Simulation summary

TiNiGe (space group Pnma), +1.5% biaxial strain in the (001) plane; DFT (PBEsol); lowest optical phonon at the zone centre (negative if imaginary) 106.8 cm⁻¹
HfSeTe (space group #156), +3% biaxial strain in the (0001) plane; optB88-vdW; lowest optical phonon at the zone centre (negative if imaginary) 80.59 cm⁻¹
O3PdSr (space group #186); DFT (PBEsol); lowest optical phonon at the zone centre (negative if imaginary) -119.5 cm⁻¹; mean electronic relative permittivity 5.673; long-wavelength refractive index (mean over directions) 2.382
LiIrSe2 (space group P-3m1), on the lattice of LiIrS2; DFT (PBEsol); lowest optical phonon at the zone centre (negative if imaginary) 187.6 cm⁻¹
In3Ti5 (space group #65); DFT (r2SCAN); lowest optical phonon at the zone centre (negative if imaginary) 91.04 cm⁻¹
Sn4AsI5 (space group C2/m); hybrid DFT (HSE06); lowest optical phonon at the zone centre (negative if imaginary) -44.24 cm⁻¹
cubic BaZrO3 (space group Pm-3m), +4.5% shear strain between [110] and [001]; DFT-LDA; lowest optical phonon at the zone centre (negative if imaginary) 71.41 cm⁻¹; mean electronic relative permittivity 4.932; long-wavelength refractive index (mean over directions) 2.221 [experiment: unstrained BaZrO3 (Pm-3m): electronic permittivity = 4]
AsLa2Pd2Sn (space group #187), at 2 GPa; PET-OMat-S (machine-learned potential); lowest optical phonon at the zone centre (negative if imaginary) -42.47 cm⁻¹
CaN2Zr (space group #166), at 4.5 GPa; DFT (r2SCAN); lowest optical phonon at the zone centre (negative if imaginary) 148.7 cm⁻¹; mean lattice thermal conductivity at 300 K 17.21 W/(m K); lattice thermal conductivity across the c axis at 300 K 19.61 W/(m K); lattice thermal conductivity along the c axis at 300 K 12.41 W/(m K); mean lattice thermal conductivity at 300 K with a single isotope of each element 17.81 W/(m K)
InLa3S (space group #221); DFT-LDA; lowest optical phonon at the zone centre (negative if imaginary) 37.36 cm⁻¹
IrB (space group P63/mmc); WC; lowest optical phonon at the zone centre (negative if imaginary) 160.5 cm⁻¹
MgSb2Sr2 (space group #36), -2.4% uniaxial strain along [001]; hybrid DFT (HSE06); lowest optical phonon at the zone centre (negative if imaginary) 61.40 cm⁻¹
ScSrTe4Y (space group #10), +1.6% biaxial strain in the (001) plane; DFT (r2SCAN); lowest optical phonon at the zone centre (negative if imaginary) 49.13 cm⁻¹
Mg2YFe2 (space group I4/mmm); DFT (PBEsol); lowest optical phonon at the zone centre (negative if imaginary) 142.1 cm⁻¹
MgIn2Se4 (space group I-42m), +0.8% biaxial strain in the (110) plane; PET-MAD-S 1.6 (machine-learned potential); lowest optical phonon at the zone centre (negative if imaginary) 65.73 cm⁻¹
InMg2Rh4Zr (space group #123); PET-OMat-S (machine-learned potential); lowest optical phonon at the zone centre (negative if imaginary) 102.0 cm⁻¹